cesium hafnium bismuth antimonide CsHf$_3$Bi$_4$Sb (space group P6/mmm) by PBEsol => smallest principal value of the phonon-limited resistivity tensor at room temperature with spin-orbit coupling (SOC) 30.43 uOhm cm, resistivity anisotropy ρ$_{max}$/ρ$_{min}$ with SOC 16.80, phonon-limited resistivity at 77 K from the Ziman formula, including spin-orbit coupling 9.59 uOhm cm, relative temperature coefficient of the electron-phonon resistivity, d(ln ρ)/dT, at room temperature with spin-orbit coupling (SOC) 0.342 % per K, τ$_{Drude}$ (300 K, SOC) 8.9 fs, unscreened plasma energy ħω_p (PBEsol, spin-orbit interaction included) 3.53 eV